compound, symmetry, system, theory, remark, result
LaAl3, Pm-3m, -, HSE06, doubtful, average DOS within approximately ±0.2 eV of the Fermi level 0.359 states/eV per atom; ⟨vF⟩ 7.516 10⁵ m/s
LaAuAl, Imm2, -, r²SCAN, -, average DOS within approximately ±0.2 eV of the Fermi level 0.525 states/eV per atom
MoRhCo, P21/m, -, HSE06, -, average DOS within approximately ±0.2 eV of the Fermi level 0.608 states/eV per atom
Sr2RuAlO6, Fm-3m, -1% equibiaxial strain in (001), LDA, not the ground state, average DOS within approximately ±0.2 eV of the Fermi level 0.537 states/eV per atom; spin polarization near the Fermi level -3.31 %; largest atomic spin magnetic moment 0.816 Bohr magnetons
Ni5GeAs, P4/mmm, -, optB86b-vdW, -, average DOS within approximately ±0.2 eV of the Fermi level 0.603 states/eV per atom
FrAgF5, C2/m, -, PBEsol, -, average DOS within approximately ±0.2 eV of the Fermi level 0.073 states/eV per atom; G_Hill 8.01 GPa; polycrystalline Young's modulus (Hill) 21.28 GPa; Poisson's ratio (Voigt–Reuss–Hill average) 0.328; aggregate compressional wave velocity VP 2.400 km/s; transverse wave speed cT in a polycrystalline solid 1.214 km/s
(11-20)-oriented ordered Hf0.75Ti0.25As surface, P3m1, thickness t = 3.7 Å, HSE06, -, average DOS within approximately ±0.2 eV of the Fermi level 0.381 states/eV per atom
HfPd3, Pm-3m, -, PBEsol, -, average DOS within approximately ±0.2 eV of the Fermi level 0.235 states/eV per atom; ⟨vF⟩ 3.099 10⁵ m/s; direction-averaged Drude plasma frequency 2.498 eV; (ρλ)_avg over directions 53.37 10⁻¹⁶ Ω m²